Simulation summary

Within r2SCAN+D3(BJ), TiPt2Se4Te2 [P-3m1] is found to have an a of 3.790 Å, a unit-cell edge length c of 16.60 Å, a density of 8.116 g/cm3, a nearest-neighbor distance averaged over all atoms of 2.585 Å, a shortest bond length from Pt to its first coordination sphere of 2.546 Å and a longest Pt bond length in the first coordination shell of 2.626 Å.

CGe3Sn2 [Cm, #8] was studied in DFT (r2SCAN), where its a equals 13.20 Å, its b-axis length equals 11.86 Å and its unit-cell edge length c equals 11.28 Å.

Within DFT (PBEsol), N substituting for C in TaC [I4/mmm] (under -1.6% of biaxial strain in the (001) plane, 1 in 16) is found to have an a of 3.092 Å, a unit-cell edge length c of 4.460 Å, a mean distance between the dopant and its 6 nearest neighbours of 2.254 Å and a relative change in mean atomic volume of -0.069 %.

As measured, IrY (Pm-3m) has a = 3.4 Å. Within vdW-DF2, B2 IrY is found to have an a of 3.517 Å.